Simulation summary

| formula | symmetry | system | functional | result |
|---|---|---|---|---|
| GeP₂ (germanium diphosphide) | #55 | - | r2SCAN+rVV10 | highest phonon frequency 438 cm-1; mean phonon frequency 257 cm-1; Debye temperature of the mean phonon frequency 493 K; widest phonon gap 41 cm-1; zero point energy 47.8 meV/atom; isochoric specific heat at 298 K 0.481 J/(g K) |
| B₂H₂In₂O₁₈P₄Rb₂ | #2 | - | hybrid DFT (HSE06) | electronic permittivity 2.54; refractive index 1.59; birefringence 0.015; reflectance below the gap 0.052; electronic polarisability 30.2 Å³ per formula unit |
| NiₓCa₁₋ₓNb₂O₆ (x = 0.667) | #60 | substitutionally disordered alloy | r2SCAN+U | mean nearest neighbour distances (Ni–O) 2.09 Å; mean nearest neighbour distances (Ca–O) 2.30 Å |
| C₁₆H₁₄S₂ | #2 | - | r2SCAN+rVV10 | nearest neighbours (C–H) 1.09 Å; nearest neighbours (C–C) 1.56 Å; nearest neighbours (C–S) 1.77 Å |